With r2SCAN meta-GGA, we obtain for monoclinic TiV2NbO8 in C2/m, No. 12 (remark: doubtful: it includes the strain energy of another functional's geometry) an E_form of -2.9 eV/atom.
With DFT (PBEsol), we obtain for trigonal Rb2PtGe2 in P-3m1, No. 164 an E_form of 0.0 eV/atom.
Calculations on monoclinic KAgF4 in C2/m, No. 12 with r2SCAN meta-GGA yield an E_form of -1.9 eV/atom.
With vdW-DF-cx, we obtain for monoclinic AgAuBr2 in C2/m, No. 12 an E_form of -0.1 eV/atom.
Calculations on Cs3InSe3 in P63/m with r2SCAN meta-GGA yield an E_form of -1.2 eV/atom.
With r2SCAN meta-GGA, we obtain for ZrHS in P-6m2 an E_form of -1.2 eV/atom.
With r²SCAN+rVV10, we obtain for tetragonal Au2BrCl in I4_1md, No. 109 an E_form of -0.2 eV/atom.
With r2SCAN meta-GGA, we obtain for orthorhombic V2Co2B6H in Amm2, No. 38 an E_form of -0.4 eV/atom.